First-principles data

With GGA-PBEsol, we obtain for BaAuZn2 (R-3m) (remark: without LO-TO splitting) an ω$_{max}$(Γ) of 165 cm⁻¹.

Calculations on LiSO3Cl (C2/m) with r2SCAN+rVV10 (remark: without LO-TO splitting) yield an ω$_{max}$(Γ) of 1319 cm⁻¹.

With r²SCAN, we obtain for cubic O7 Sc2 Ti2 (Fd$\bar{3}$m) (remark: without LO-TO splitting) an ω$_{max}$(Γ) of 837 cm⁻¹.

Calculations on tetragonal Ag1 Cu1 In2 S4 (I$\bar{4}$) with r²SCAN (remark: without LO-TO splitting) yield an ω$_{max}$(Γ) of 319 cm⁻¹.